formula	symmetry	method	result
Sc4Y3Te	Cmmm	DFT (PBEsol)	volume of the conventional unit cell (Z = 2) 450.5 Å³
YNi$_{4}$Sn	Cmmm	OFR2	volume of the conventional unit cell (12 atoms) 177.5 Å³
ZnInAlO4	Imma	DFT (r2SCAN)	volume of the conventional unit cell 309.7 Å³; number of atoms in the cell 28; volume per atom 11.06 Å³
monoclinic Cu₂HgSeSnTe₃	Cm, monoclinic	hybrid DFT (HSE06)	volume of the conventional unit cell (16 atoms) 464.2 Å³